DFT results

SrMg3Zn3 (P63/m) / r²SCAN / unit cell volume (Z = 2): 309.3 Å³
Hf3Rh2C2 (P-3m1) / r²SCAN / cell volume V: 101.5 Å³ / number of atoms in the cell: 7
CaSmAl4 (F-43m) / r²SCAN / cell volume: 504.0 Å³ / number of atoms in the cell: 24
perovskite KCuF3 (I4/mcm) / r2SCAN+U / unit cell volume (Z = 4): 266.6 Å³
GaNb6Ti (Amm2) / PBEsol / unit cell volume (Z = 2): 272.6 Å³
WNbC (P4/nmm) / PET-MAD-S 1.6 (machine-learned potential) / unit-cell volume (6 atoms): 78.42 Å³ / volume per atom: 13.07 Å³
NiFe3Mn (R3m) / MEAM (force field) / cell volume (hexagonal axes, Z = 3): 176.3 Å³ / volume per atom: 11.76 Å³
Co2SrO4 (Pnma) / r²SCAN / unit cell volume: 280.6 Å³ / number of formula units Z: 4
WSeS (P-3m1) / HSE06+D3 / unit cell volume: 106.9 Å³ / number of formula units Z: 2 / volume per atom: 17.82 Å³
Hf3Ti9Ga4N2 (Fmmm) / PBEsol / cell volume V (72 atoms): 1101 Å³
Ba3Sn4Bi (Cmc21) / r2SCAN+rVV10 / conventional cell volume: 1126 Å³ / number of formula units Z: 4 / volume per atom: 35.18 Å³
Ti3Co5Al4 (Pmm2) / EAM (force field) (remark: doubtful: it relaxed to a cell whose proportions differ from the given one's by over 8%) / volume of the conventional unit cell: 174.0 Å³ / number of formula units Z: 1
GaTeCl (P21/m) / r2SCAN+D3(BJ) / unit cell volume: 179.9 Å³ / number of formula units Z: 2
Ag2BaSiS4 (I-42m) / HSE06 / unit-cell volume (16 atoms): 372.5 Å³
HoNiGe3 (Cmmm) / r²SCAN / volume of the conventional unit cell: 352.6 Å³ / number of atoms in the cell: 20
HfPtSe4 (P2/m) / SevenNet-0+D3(BJ) (machine-learned potential) / cell volume: 130.1 Å³ / number of atoms in the cell: 6 / volume per atom: 21.69 Å³
ZnNiDy (P-62m) / r²SCAN / unit cell volume: 156.2 Å³ / number of atoms in the cell: 9
NiCoGe2 (Pmn21) / LDA / volume of the unit cell (Z = 2): 99.95 Å³ / volume per atom: 12.49 Å³
Al5NP2As2 (R3m) / r²SCAN / conventional cell volume (hexagonal axes): 577.0 Å³ / number of formula units Z: 3
NiFeAs (P-62m) / TPSS (remark: not the ground state; doubtful) / cell volume: 110.9 Å³ / number of formula units Z: 3 / volume per atom: 12.32 Å³
In2Au5Ag (I4/mmm) / PBEsol / cell volume (16 atoms): 286.5 Å³ / volume per atom: 17.91 Å³
NpPbK2Se4 (P2/m) / r2SCAN+rVV10 / volume of the unit cell (8 atoms): 242.4 Å³ / volume per atom: 30.30 Å³
ZnBeSi2N4 (Pc) / r²SCAN / unit cell volume: 148.8 Å³ / number of formula units Z: 2
MgSnSbAs (Cc) / HSE06 / unit cell volume (Z = 4): 494.1 Å³
MgSc2Te4 (Fd-3m) / r2SCAN+rVV10 / unit cell volume: 1752 Å³ / number of formula units Z: 8 / volume per atom: 31.28 Å³
Nb11Mo (Cmmm) / PET-OMAD-S (machine-learned potential) / unit cell volume: 415.9 Å³ / number of atoms in the cell: 24
WVC (Pna21) / PBE / volume of the unit cell: 141.8 Å³ / number of formula units Z: 4
CuAuK2S2 (C2/m) / PET-OMat-S+D3(BJ) (machine-learned potential) / conventional cell volume: 331.0 Å³ / number of formula units Z: 2
Ga2Cu2S3Te (C2) / LDA / unit-cell volume (16 atoms): 319.0 Å³
Cs3VTe3Se (Pnma) / r2SCAN+rVV10 / cell volume V (32 atoms): 1340 Å³
ZnNaHF2 (Pmmm) / SevenNet-0 (machine-learned potential) / cell volume V (Z = 1): 57.22 Å³ / volume per atom: 11.44 Å³
ScVCu4Ga2 (P4/mmm) / MACE-MPA-0 (machine-learned potential) (remark: not the ground state) / volume of the conventional unit cell: 112.9 Å³ / number of atoms in the cell: 8